First-principles data

* AuGa2 in Fm-3m: PBE magnetic moment 0.00 μB/formula unit